Computed values

Compound & Symmetry & Method & Result \\
\hline
LaY2In6 & P6/mmm & r²SCAN & La 5d PDOS at E_F (states/eV/La atom) 0.79; La 4f PDOS at E_F (states/eV/La atom) 0.12; Y 4d PDOS at E_F (states/eV/Y atom) 0.78; In 5s PDOS at E_F (states/eV/In atom) 0.073; In 5p PDOS at E_F (states/eV/In atom) 0.25 \\
chalcopyrite copper aluminum telluride & - & r²SCAN+rVV10 and r²SCAN & Frohlich coupling strength for holes 0.231; hole polaron binding energy 8.4 meV; average energy of the polar longitudinal-optic modes 36 meV \\